DFT results

Ta2AsP (P-6m2, no. 187) was studied in PBEsol, where its cell volume equals 64.86 Å³ and its number of formula units Z equals 1.
K2HgNiF6 (Fm-3m, no. 225) was studied in r²SCAN+U, where its cell volume equals 616.4 Å³ and its number of atoms in the cell equals 40.
Within r²SCAN+rVV10, W3TeS5 (Cm, no. 8) is found to have a cell volume (Z = 4) of 702.7 Å³.
Y4PdZn (P4/mmm, no. 123) was studied in r2SCAN, where its cell volume equals 157.4 Å³, its number of atoms in the cell equals 6 and its volume per atom equals 26.24 Å³.